Simulation summary

compound  symmetry  case  experiment  functional  remark  result
Au1 Ca1 Pt1 Sb2  P2₁/m, monoclinic  -  -  DFT (r2SCAN)  -  states at the Fermi level per eV per atom of its element (Ca 3d) 0.13; states at the Fermi level per eV per atom of its element (Pt 5d) 0.21; states at the Fermi level per eV per atom of its element (Au 5d) 0.072; states at the Fermi level per eV per atom of its element (Sb 5s) 0.031; states at the Fermi level per eV per atom of its element (Sb 5p) 0.32
Fe3 Sn2 Ti2  R3m, rhombohedral  -  -  DFT (r2SCAN)  -  plasma frequency 2.08 eV; rms Fermi velocity 1.92 ×10⁵ m/s; resistivity times mean free path 23.4 ×10⁻¹⁶ Ω m²; lowest plasma frequency 1.18 eV; highest plasma frequency 2.41 eV; resistivity times mean free path along best axis 17.4 ×10⁻¹⁶ Ω m²
Au2 Ca1 P4  I4/mmm, tetragonal  -  -  DFT (PBEsol)  -  lowest optical phonon at the zone centre (negative if imaginary) -66.95 cm⁻¹
BSeF  R3m  -  -  r2SCAN+rVV10 shifted to the HSE06 gap  -  refractive index at 589 nm (across c) 2.35; refractive index at 589 nm (along c) 1.80
barium hexafluorostannate  R3̄, rhombohedral  -  -  DFT (r2SCAN)  -  field gradient Vzz (Ba) 6.42 ×10²¹ V/m²; field gradient's asymmetry (Ba) 0.00; quadrupole coupling size (Ba) 36.6 MHz; highest NQR line (Ba) 18.3 MHz; field gradient Vzz (Sn) -4.90 ×10²¹ V/m²; field gradient's asymmetry (Sn) 0.00
CaPb3Ge2O8  C2  -0.5% uniaxial strain along [010]  -  r2SCAN+SOC  -  calculated smallest direct gap 3.182 eV
Ca3 Fe2 O12 W2  R3m, rhombohedral  -  -  r2SCAN+U  -  mean electron effective mass 1.60 electron masses
Ge1 Hf1 Ru2  Fm3̄m, cubic  -  -  DFT (r2SCAN)  -  bulk over shear modulus 2.08; longitudinal sound speed 5.53 km/s; transverse sound speed 2.99 km/s; mean sound speed 3.34 km/s; Debye temperature 403 K; minimum lattice thermal conductivity 1.1 W/(m K)
Cd3HgSn4S4  Cm  +1% uniaxial strain along [001]  -  DFT (PBEsol)  -  lowest optical phonon at the zone centre (negative if imaginary) 25.43 cm⁻¹
Hf2 Sn1  P6₃/mmc, hexagonal  -  -  DFT (r2SCAN)  -  bulk modulus 121 GPa
Ag1 Ba1 Cl5 Cs2  Cmc2₁, orthorhombic  -  -  r2SCAN+rVV10 shifted to the HSE06 gap  -  onset of direct absorption at 1 per μm 4.69 eV; calculated onset above band gap 0.19 eV; onset of direct absorption at 10 per μm 6.56 eV; direct absorption at 589 nm 0.00 per μm; efficiency of an ideal solar cell 0.5 μm thick by direct absorption 0.0 %
Cd1 Cl6 K1 Np1  P3̄1c, trigonal  -  -  r2SCAN+rVV10  -  site moments (Np) 3.69 μB
Ru1 Si2 Zr1  R3̄m, rhombohedral  -  -  hybrid DFT (HSE06)  -  formation energy -0.81 eV per atom
Ta5As4  I4/m  (110) surface, ending in TaAs over As  -  DFT (r2SCAN)  -  outer atoms move out from slab middle (Ta) -0.20 Å; outer atoms move out from slab middle (As) 0.01 Å
TiMnIr2  P4/mmm  -  -  r2SCAN, from the Fermi surface  -  mean plasma frequency 4.01 eV
sphalerite zinc telluride  -  -  static permittivity 10.1 (zincblende, single crystal)  r2SCAN+rVV10  -  static dielectric constant 10.3
dysprosium ruthenate  Fd3̄m, cubic  for T = 300 K  -  DFT (r2SCAN)  -  cubic forces at classical thermal displacements percent of harmonic 14; four phonon percent of heat carrying phonons scattering 10; tunnelling percent of conductivity 9
P2 Sc6 Se3 Sn1  C2/m, monoclinic  -  -  DFT (r2SCAN)  -  electrons per atom (filled shells, P 3p) 4.1; band centre from the Fermi level (filled shells, P 3p) -3.53 eV; electrons per atom (filled shells, Se 4p) 4.8; band centre from the Fermi level (filled shells, Se 4p) -4.64 eV
As2 Mg4 P1 Rb1  P4/mmm, tetragonal  constrained to the CsMg₄PAs₂ lattice  -  DFT (PBEsol)  -  elastic constant C33 36.08 GPa; elastic constant C44 4.32 GPa; Poisson's ratio (Hill average) 0.264
Cr2VS4  Pbam  -  -  hybrid DFT (HSE06)  -  calculated band gap 0.00 eV
H2 O4 Ra1 Sn2  P2₁/m, monoclinic  -  -  r2SCAN+rVV10  -  nearest neighbours (O–H) 0.97 Å; nearest neighbours (Sn–O) 2.05 Å; nearest neighbours (Ra–O) 2.77 Å
In2 O6 Sn1 Sr1  R3, rhombohedral  -  -  DFT (r2SCAN)  -  field gradient Vzz (Sr) 8.56 ×10²¹ V/m²; field gradient's asymmetry (Sr) 0.00; quadrupole coupling size (Sr) 63.1 MHz; highest NQR line (Sr) 10.5 MHz; field gradient Vzz (Sn) 1.74 ×10²¹ V/m²; field gradient's asymmetry (Sn) 0.00
Fe1 Ge1 O1 Se1  Pca2₁, orthorhombic  -  -  hybrid DFT (HSE06)  -  calculated least direct gap 1.92 eV
ordered Ba₀.₅Ca₀.₅RhGe  P4mm, tetragonal  -  -  DFT (r2SCAN)  -  formation energy -0.77 eV per atom
ZrTiSn  I4/mmm  -  -  DFT (r2SCAN)  -  sizes of spin moments (with spin-orbit coupling, Ti) 0.85 μB
monocalcium gallate  P2₁/c, monoclinic  Li(Ca) defect, at (0.46, 0.24, 0.15) on a 4e lattice site  -  DD-RSH-CAM  -  transition level above valence band (+3/+2) 1.51 eV; transition level below conduction band (+3/+2) 5.29 eV; transition level above valence band (0/-1) 2.59 eV; transition level below conduction band (0/-1) 4.22 eV
Au3 Ga1 Sr2  Pmm2, orthorhombic  Zn(Ga) defect, 1 of 4 replaced  -  DFT (LDA)  -  density of states within about 0.4 eV of the Fermi level 0.501 states/eV per atom
Na(110)/YF₃(010) stack  -  -  -  r2SCAN+rVV10  this method failed a lab check: a work of adhesion's change between two substrates  work of separation 0.34 J/m²; work of adhesion (at most twice the metal's surface energy) 0.34 J/m²; contact angle 72 degrees
Ag3PdCl7  Cm  -  -  hybrid DFT (HSE06)  -  calculated band gap 1.09 eV
Pt2 S6 Ta1  C2/m, monoclinic  -  -  rVV10  -  formation energy -0.61 eV per atom
Ir1 Ni5  P6̄2m, hexagonal  -  -  DFT (r2SCAN)  -  log moment slope with log volume 0.66; hydrostatic bulk modulus 240 GPa
4H-carborundum  -  As(Si)–Vac(Si) pair  -  DFT (r2SCAN)  As_Si–v_Si(0) can rearrange into a lower defect; As_Si–v_Si can rearrange into a lower defect; v_Si can rearrange into a lower defect  binding energy (positive if they attract) (As_Si(+1) + v_Si(-1) → As_Si–v_Si(0)) 0.51 eV